Calculated properties

We ran r2SCAN meta-GGA on HfMn6Sn5Sb (space group P-6m2) and found that its total spin moment is 0.00 μB per formula unit.
When Ba₇LiO₃₂W₈ (space group I4̄) is calculated with B3LYP, the magnetic moment is 1.00 μB/formula unit.
When B₃Nb₂Rh₂ (space group Pmm2) is calculated with r2SCAN meta-GGA, the net moment is 0.00 μB/formula unit.
When MnNi₁₂Pd₃ (space group P4/mmm) is calculated with HSE06 hybrid DFT (remark: another spin order may be lower), the magnetic moment per formula unit is 15.60 μB.
We ran r2SCAN meta-GGA on Li₃O₄U (space group I4/mmm) and found that its total spin moment is 0.00 μB/formula unit.
When AuGeSn₅ (space group Cm) is calculated with r2SCAN meta-GGA, the net magnetic moment is 0.00 μB per formula unit.
We ran r2SCAN meta-GGA on CrF₉Fe₂ (space group P3̄m1) and found that its total spin moment is 0.00 μB/formula unit.
We ran DFT (PBE) on tetragonal InTe₂Tl (space group I4/mcm) and found that its net magnetic moment is 0.00 μB per formula unit.